Calculated properties

## barium calcium magnesium chloride (BaCa₂MgCl₈) (P2/m)
r²SCAN+rVV10 shifted to the HSE06 gap results
photon energy at which the direct absorption coefficient reaches 1 μm⁻¹: 6.56 eV
calculated optical absorption onset relative to Eg: 0.24 eV
photon energy at which the direct absorption coefficient reaches 10 μm⁻¹: 7.23 eV
α_dir(589 nm): 0.00 per μm
maximum theoretical PV efficiency for a 0.5-micrometer-thick absorber (direct absorption only): 0.0 %

## manganese antimonide (Mn₃Sb) (I4/mmm)
r2SCAN results
formation enthalpy: -0.1 eV per atom

## Na2In2ZrS6 (C2/m)
r2SCAN results
mean Na Bader volume: 9.5 Å^3
mean In Bader volume: 14.9 Å^3
mean Zr Bader volume: 12.4 Å^3
mean S Bader volume: 31.1 Å^3

## aluminum neptunium fluoride (AlNpF₆) (Fm-3m)
r2SCAN results
saturation magnetization: 0.33 T

## PtIn2 (Fm-3m), +0.75% uniaxial strain along [110]
r2SCAN results
mean density of states in a window of roughly ±0.2 eV centred on EF: 0.363 states/eV per atom
average Fermi velocity: 11.89 10⁵ m/s
strain energy per atom: 0.370 meV/atom
uniaxial stress σ (positive in tension): 0.703 GPa

## bixbyite In2O3 (Ia-3), O vacancy, in the growth that favours it most
r²SCAN with HSE06 band edges results
remark: further charges may be stable
defect formation energy at mid-gap: -1.25 eV

## Ag2CdSnSeS3 (Cm), Sn vacancy
r²SCAN+rVV10 with HSE06 band edges results
(+2/+1) level relative to the valence band maximum: 0.44 eV
(+2/+1) level's depth below the conduction band minimum: 0.68 eV
(+1/0) level relative to the valence band maximum: 0.79 eV
(+1/0) level's depth below the conduction band minimum: 0.33 eV

## MgIn4Bi2 (Cmmm)
r²SCAN+rVV10 results
stiffness matrix element C11: 57.0 GPa
stiffness matrix element C12: 30.4 GPa
stiffness matrix element C13: 29.1 GPa
stiffness matrix element C22: 55.5 GPa
stiffness matrix element C23: 28.4 GPa
stiffness matrix element C33: 51.3 GPa

## lanthanum iridium phosphide (La₆Ir₃P) (P2₁/m)
r2SCAN results
plasma frequency: 1.61 eV
root mean square (RMS) electron velocity on the Fermi surface: 2.37 ×10⁵ m/s
figure of merit ρ0λ: 49.1 ×10⁻¹⁶ Ω m²
minimum plasma energy ħω_p: 1.39 eV
highest plasma frequency ωp in any direction: 1.79 eV
electrical resistivity times electron mean free path (ρ·λ) for transport along the best axis: 40.0 ×10⁻¹⁶ Ω m²

## Na2PbNiO4 (P2/m)
r²SCAN+U results
V/N: 12 Å^3/atom

## PrScO₃(101)/tetragonal PbTiO₃(100) interface
r²SCAN+rVV10 with HSE06 band edges results
remark: 4f levels left out
valence band offset Ev(PrScO₃) − Ev(PbTiO₃): -0.66 eV
conduction band offset Ec(PrScO₃) − Ec(PbTiO₃): 2.55 eV

## magnesium silver gallium sulfide (Mg₂AgGaS₄) (I-42m)
LDA results
formation enthalpy: -1.1 eV per atom

## Y-Mg-Cu-Ga compound YMgCu₂Ga₂ (P-3m1)
r2SCAN results
number of 4d electrons per yttrium atom in filled states: 2.1
normalized first moment of the occupied Y 4d projected density of states about EF: -2.10 eV
number of 3d electrons per copper atom in filled states: 9.7
normalized first moment of the occupied Cu 3d projected density of states about EF: -3.33 eV
number of 4s electrons per gallium atom in filled states: 1.4
normalized first moment of the occupied Ga 4s projected density of states about EF: -6.61 eV

## Al₂B₄N₃P₃ (C222)
TM results
remark: doubtful
directional harmonic mean hole mass ⟨1/mh*⟩⁻¹: 0.580 m_0

## monoclinic HfO₂ (P2₁/c), pair made of Y incorporated on the Hf sublattice and N incorporated on the O sublattice
HSE06 results
pairing energy (isolated defects minus complex) for Fermi energy at mid-gap: -0.42 eV
pairing energy (isolated defects minus complex) for Fermi energy at the conduction band edge: -0.42 eV
pairing energy (isolated defects minus complex) for neutral defects: 1.59 eV

## silver copper mercury iodide (AgCuHgI₄) (P222)
r²SCAN+rVV10 results
formation enthalpy: -0.3 eV per atom